First-principles data

Cu3TaTe2Se2 (Cmm2) was studied in r2SCAN, where its powder SHG coefficient equals 18.3 pm/V, its largest second-harmonic generation d coefficient for all-parallel polarisations equals 28.5 pm/V and its Miller's delta equals 0.057 pm/V. MgCaSi2P4 (I-4, no. 82) was studied in r2SCAN, where its powder SHG coefficient equals 18.4 pm/V, its largest second-harmonic generation d coefficient for all-parallel polarisations equals 25.1 pm/V and its Miller's delta equals 0.043 pm/V. Within r2SCAN+rVV10, SrAl2Te4 (strontium aluminum telluride) (I422, no. 97) is found to have a powder SHG coefficient of 0.00 pm/V and a largest second-harmonic generation d coefficient for all-parallel polarisations of 0.00 pm/V. ordered W0.875Mo0.125Se2 (P-6m2, no. 187) was studied in r2SCAN, where its powder SHG coefficient equals 1.63 pm/V, its largest second-harmonic generation d coefficient for all-parallel polarisations equals 2.37 pm/V and its Miller's delta equals 0.001 pm/V.